According to r²SCAN, CrNi8 (I4/mmm) has a bulk modulus of 198 GPa. At the r²SCAN level, Ag5Zn8 (I-43m) shows a bulk modulus of 103 GPa. Measurements on BP (F-43m) find a bulk modulus of 172 GPa. At the r²SCAN+D4 level, c-BP shows a bulk modulus of 172 GPa. According to PBEsol, In2At3 (I41/amd) has a bulk modulus of 22 GPa. According to HSE12s, SrNi2Sb2 (P-3m1) has a bulk modulus of 66 GPa. At the r²SCAN level, MnPd4In (C2/m) shows a bulk modulus of 150 GPa. At the r²SCAN level, ZnGaGeN3 (Cm) shows a bulk modulus of 187 GPa. According to r²SCAN, CaMg9Al3 (C2/m) has a bulk modulus of 45 GPa. According to r²SCAN, Mg2PdSi2 (C2/m) has a bulk modulus of 94 GPa. According to r²SCAN, HfZrPt2Cu2In2 (P-4m2) has a bulk modulus of 159 GPa. At the PET-OMat-S (machine-learned potential) level, Mg6S2SeTe3 (P3m1) shows a bulk modulus of 40 GPa. According to PET-OMAD-S (machine-learned potential), Sc4AlC2Pb (P-6m2) has a bulk modulus of 79 GPa. According to PET-OMAD-S (machine-learned potential), In2Ga3P3As2 (R3m) has a bulk modulus of 66 GPa. At the r²SCAN level, Ho4Pt9Al24 (P-1) shows a bulk modulus of 136 GPa. According to PBEsol, Mg3Y3Pt2Al (P-62m) has a bulk modulus of 79 GPa. At the r²SCAN level, PdSiSb (P21/c) shows a bulk modulus of 110 GPa.